| compound | space group | theory | remark | result | expt. |
|---|---|---|---|---|---|
| hafnium nitride Hf₄N₃ | I4/mmm | r2SCAN meta-GGA | - | elastic constant C11 341 GPa; elastic constant C12 240 GPa; elastic constant C13 142 GPa; elastic constant C33 408 GPa; elastic constant C44 140 GPa; elastic constant C66 84.4 GPa | - |
| titanium manganese iridium silicide TiMnIrSi | F4̄3m | r2SCAN meta-GGA | without LO-TO splitting | highest optical phonon frequency at Γ 314 cm⁻¹ | - |
| intermetallic Ca₃Au₂Bi₃ | Cmcm | r2SCAN+rVV10 | - | N(EF) including spin-orbit coupling 0.27 per eV per atom | - |
| LaRhF6 | Fm-3m | r2SCAN shifted to the HSE06 gap | - | refractive index in the long-wavelength limit 1.49; high-frequency dielectric constant ε∞ 2.23; index of refraction n for 589 nm light 1.51; νd 52; photon energy at which the direct absorption coefficient reaches 1 μm⁻¹ 6.50 eV; calculated E_onset − Eg 2.12 eV | - |
| calcium aluminum oxide CaAl₂O₄ | P2₁/c | r2SCAN meta-GGA | - | energy spacing of the two uppermost valence bands 0.00 eV | - |
| La2IrZn2 | C2/m | r2SCAN meta-GGA | - | optical reflectivity R at 450 nm 47 %; optical reflectivity R at 550 nm 46 %; optical reflectivity R at 633 nm 59 %; optical reflectivity R at 650 nm 60 % | - |
| intermetallic Pd₂CuIn | P3m1 | DFT (PBEsol) | - | DOS within ~0.4 eV of EF 0.586 states/eV per atom | - |
| lanthanum zinc silicide La₈Zn₂Si | C2/m | r2SCAN meta-GGA | - | elastic constant C11 58.4 GPa; elastic constant C12 16.4 GPa; elastic constant C13 29.3 GPa; elastic constant C22 54.4 GPa; elastic constant C23 31.4 GPa; elastic constant C33 51.1 GPa | - |
| CeNiAsO | P4/nmm | r2SCAN meta-GGA | - | EFG Vzz (Ni) 1.53 ×10²¹ V/m²; Ni-site field-gradient asymmetry parameter 0.00; magnitude of the Ni quadrupole coupling constant 6.00 MHz; frequency of the uppermost Ni NQR line 3.00 MHz; EFG Vzz (As) 1.42 ×10²¹ V/m²; As-site field-gradient asymmetry parameter 0.29 | - |
| rubidium lithium lead chloride Rb₂LiPbCl₅ | Cmc2₁ | r2SCAN+rVV10 | - | EFG Vzz (Li) 0.112 ×10²¹ V/m²; Li-site field-gradient asymmetry parameter 0.17; magnitude of the Li quadrupole coupling constant 0.108 MHz; frequency of the uppermost Li NQR line 0.054 MHz; EFG Vzz (Pb) -13.8 ×10²¹ V/m²; Pb-site field-gradient asymmetry parameter 0.54 | - |
| lanthanum nickel ruthenium phosphide La₃Ni₂Ru₂P₄ | P3̄m1 | r2SCAN meta-GGA | - | real relative permittivity (n² − k²) at 633 nm 5.4; imaginary part of the relative permittivity at 633 nm 13 | - |
| strontium aluminum oxide Sr₃Al₂O₆ | R3 | G0W0 with spin-orbit coupling | - | calculated band-gap energy 6.11 eV | Sr3Al2O6 (Pa-3): band gap = 6.3 eV |